First-principles data

Task: estimate the PBEsol+DMFT result for Fe on the Ru site (FeRu) in TiTa$_3$RuCo$_7$ (R3m, No. 160) (1/4 substitution).
Answer: largest lasting moment of a d shell in the paramagnet 0.567 μB and largest instantaneous moment of a d shell 1.878 μB

Q: What does PBEsol+DMFT give for Ni$_5$PtAl$_2$ (I4/mmm, No. 139)?
A: The largest lasting moment of a d shell in the paramagnet is 0.185 μB, the largest instantaneous moment of a d shell is 1.007 μB and the mass enhancement of the quasiparticles is 1.671.

Task: estimate the PBEsol+DMFT result for WNbO$_4$ (I4$_1$md, No. 109).
Answer: largest lasting moment of a d shell in the paramagnet 0.089 μB, largest instantaneous moment of a d shell 1.430 μB and mass enhancement of the quasiparticles 1.039

Task: estimate the PBEsol+DMFT result for Mn3TeO8 (C2/m) (remark: not the ground state).
Answer: largest lasting moment of a d shell in the paramagnet 3.852 μB and largest instantaneous moment of a d shell 3.942 μB